Computed values

With DFT-r2SCAN, we obtain for orthorhombic In5Y6Li (Cmmm) an absorptive part of the interband relative permittivity at 0.5 eV of 26, an absorptive part of the interband relative permittivity at 0.75 eV of 18, an absorptive part of the interband relative permittivity at 1 eV of 24, an absorptive part of the interband relative permittivity at 1.25 eV of 35, an absorptive part of the interband relative permittivity at 1.5 eV of 33 and an absorptive part of the interband relative permittivity at 2 eV of 23.
With DFT-r2SCAN, we obtain for Ba6Au5 (Immm) an absorptive part of the interband relative permittivity at 0.5 eV of 49, an absorptive part of the interband relative permittivity at 0.75 eV of 28, an absorptive part of the interband relative permittivity at 1 eV of 22, an absorptive part of the interband relative permittivity at 1.25 eV of 12, an absorptive part of the interband relative permittivity at 1.5 eV of 9.3 and an absorptive part of the interband relative permittivity at 2 eV of 5.3.
Calculations on tetragonal GaPt7Ge2 (I4/mmm) with DFT-r2SCAN yield an absorptive part of the interband relative permittivity at 0.5 eV of 57, an absorptive part of the interband relative permittivity at 0.75 eV of 65, an absorptive part of the interband relative permittivity at 1 eV of 31, an absorptive part of the interband relative permittivity at 1.25 eV of 33, an absorptive part of the interband relative permittivity at 1.5 eV of 33 and an absorptive part of the interband relative permittivity at 2 eV of 27.
With DFT-r2SCAN, we obtain for monoclinic Pd2NiY3 (P21/m) an absorptive part of the interband relative permittivity at 3 eV of 10 and an absorptive part of the interband relative permittivity at 5 eV of 6.6.
With DFT-r2SCAN, we obtain for tetragonal Au3Pd4Ge (I4/mmm) an absorptive part of the interband relative permittivity at 3 eV of 10 and an absorptive part of the interband relative permittivity at 5 eV of 6.5.
Calculations on orthorhombic Sn3GaY4 (Pmm2) with DFT-r2SCAN yield an absorptive part of the interband relative permittivity at 3 eV of 13 and an absorptive part of the interband relative permittivity at 5 eV of 10.
With DFT-r2SCAN, we obtain for Pd4AuBi (C2/m) an absorptive part of the interband relative permittivity at 3 eV of 12 and an absorptive part of the interband relative permittivity at 5 eV of 6.8.
Calculations on tetragonal ZnCu5BaP2 (P4/mmm) with DFT-r2SCAN yield an absorptive part of the interband relative permittivity at 0.5 eV of 6.6, an absorptive part of the interband relative permittivity at 0.75 eV of 8.1, an absorptive part of the interband relative permittivity at 1 eV of 17, an absorptive part of the interband relative permittivity at 1.25 eV of 15, an absorptive part of the interband relative permittivity at 1.5 eV of 9.5 and an absorptive part of the interband relative permittivity at 2 eV of 14.